Calculated properties

AgZr2S4 [Fd-3m] was studied in DFT-r2SCAN, where its ΔE_hull equals 49 meV/atom, its energy of cohesion equals 5.21 eV per atom, its DOS(EF) equals 0.51 per eV per atom, its bare Sommerfeld coefficient equals 8.47 mJ/(mol K²) and its ρ equals 4.51 g/cm^3. Within r²SCAN+rVV10, a-Pb–Ge–As–Se (11.4 at.% Pb, 4.3 at.% Ge, 25.7 at.% As and 58.6 at.% Se) (remark: a learned potential made the glass) is found to have a vibrational entropy at 300 K of 5.27 k_B per atom and a ZPVE of 23.9 meV/atom. CaCoPdGe2 [I-4m2] was studied in DFT-r2SCAN, where its ΔE_hull equals 15 meV/atom, its energy of cohesion equals 4.28 eV per atom, its DOS(EF) equals 0.36 per eV per atom, its bare Sommerfeld coefficient equals 4.25 mJ/(mol K²) and its ρ equals 6.59 g/cm^3. Within DFT-r2SCAN, Li4RhSbO6 [C2] is found to have an entropy of lattice vibrations at 50 K of 7 J/(mol K), an entropy of lattice vibrations at 100 K of 35 J/(mol K), an entropy of lattice vibrations at 200 K of 119 J/(mol K), an entropy of lattice vibrations at 298 K of 198 J/(mol K), an entropy of lattice vibrations at 600 K of 378 J/(mol K) and an entropy of lattice vibrations at 1000 K of 523 J/(mol K).